Within r²SCAN, Ti<sub>2</sub>NiSn (space group Ama2, No. 40) is found to have a unit cell volume (Z = 4) of 260.6 Å³.
HgVO<sub>3</sub> (space group P-1, No. 2) was studied in r²SCAN, where its unit cell volume equals 147.6 Å³ and its number of formula units Z equals 2.
Within MACE-MPA-0 (machine-learned potential), HfVTi<sub>2</sub>O<sub>8</sub> (space group P422, No. 89) is found to have a unit cell volume (12 atoms) of 120.6 Å³.
CuZrN<sub>2</sub> (space group R-3m, No. 166) was studied in GGA-PBE, where its unit cell volume (hexagonal axes) equals 134.1 Å³, its number of atoms in the cell equals 12 and its volume per atom equals 11.17 Å³.